Simulation summary

[r2SCAN+rVV10] VC(001)/Ni(001) interface: separation work = 3.59 J/m², effective work of adhesion min(W_sep, 2γ_metal) = 3.59 J/m², contact angle θ = 77 degrees, interfacial distance = 1.05 Å
[r2SCAN+rVV10] P-6m2 InSe(0001) on top of Fm-3m CaO(100): ideal work of separation (W_sep) = 0.35 J/m², d_min (film–substrate) = 3.19 Å, potential step due to the interface dipole = 0.27 eV
[r2SCAN+rVV10] PdCoO2(01−12)/Ni(001) interface: separation work = 2.96 J/m², effective work of adhesion min(W_sep, 2γ_metal) = 2.96 J/m², contact angle θ = 89 degrees, interfacial distance = 1.57 Å
[r2SCAN+rVV10] Pmn21 Ag3PS4(010) on C2/c MgGeO3(11-1): ideal work of separation (W_sep) = 0.642 J/m², d_min (film–substrate) = 2.19 Å, potential step due to the interface dipole = -1.47 eV